compound; theory; remark; result
Al0.4375In0.5625P/AlAs, coherently strained to (001)-oriented Al0.4375In0.5625P; HSE06+SOC; -; "hole barrier from the first layer into the second -0.183 eV; calculated first layer's gap 2.185 eV; calculated second layer's gap 1.939 eV"
PbSnO3/BaTi0.5Sn0.5O3, coherently strained to (001)-oriented PbSnO3; a dielectric-dependent hybrid+SOC; -; "hole barrier from the first layer into the second 0.749 eV; calculated first layer's gap 3.003 eV; calculated second layer's gap 4.765 eV"
β-In0.5Ga1.5O3/β-Al0.25In0.25Ga1.5O3 on β-In0.5Ga1.5O3(−201); a dielectric-dependent hybrid+SOC; this method failed a lab check: barrier for holes; hole barrier from the first layer into the second 0.095 eV
GaN/Al0.75Ga0.25N on Al0.3125Ga0.6875N(0001); HSE06+SOC; this method failed a lab check: barrier for holes; hole barrier from the first layer into the second 0.526 eV
β-Ga2O3/β-Al0.75Ga1.25O3 on β-Al0.25Ga1.75O3(001); a dielectric-dependent hybrid+SOC; this method failed a lab check: barrier for holes; hole barrier from the first layer into the second 0.056 eV
K0.5Na0.5Ta0.75Nb0.25O3/LaSc0.25Al0.75O3, coherently strained to (001)-oriented K0.5Na0.5Ta0.75Nb0.25O3; a dielectric-dependent hybrid+SOC; -; "hole barrier from the first layer into the second -0.121 eV; calculated first layer's gap 3.631 eV; calculated second layer's gap 6.044 eV"
Al0.375Ga0.625P0.0625Sb0.9375/CdSe, coherently strained to (110)-oriented InAs; HSE06+SOC; -; "hole barrier from the first layer into the second 1.320 eV; calculated first layer's gap 1.073 eV; calculated second layer's gap 1.382 eV"
K0.5Na0.5TaO3/Ba0.5Pb0.5TiO3 on LSAT(001); a dielectric-dependent hybrid+SOC; -; "hole barrier from the first layer into the second -1.43 eV; calculated first layer's gap 4.09 eV; calculated second layer's gap 2.38 eV"
Sr0.5Pb0.5Hf0.75Sn0.25O3/Pb0.5Ba0.5ZrO3, coherently strained to (001)-oriented Sr0.5Pb0.5Hf0.75Sn0.25O3; a dielectric-dependent hybrid+SOC; -; "hole barrier from the first layer into the second 0.068 eV; calculated first layer's gap 4.365 eV; calculated second layer's gap 4.189 eV"
Zn0.75Hg0.25Te/GaSb, coherently strained to (110)-oriented GaSb; HSE06+SOC; -; "hole barrier from the first layer into the second -0.519 eV; calculated first layer's gap 1.288 eV; calculated second layer's gap 0.593 eV"
Sr0.5Ca0.5SnO3/Sr0.5Pb0.5ZrO3 on LaScO3(001); a dielectric-dependent hybrid+SOC; -; "hole barrier from the first layer into the second -1.576 eV; calculated first layer's gap 4.413 eV; calculated second layer's gap 4.166 eV"
AgNbO3/BaTi0.5Hf0.5O3, coherently strained to (001)-oriented KNbO3; a dielectric-dependent hybrid+SOC; -; "hole barrier from the first layer into the second 0.904 eV; calculated first layer's gap 2.237 eV; calculated second layer's gap 4.250 eV"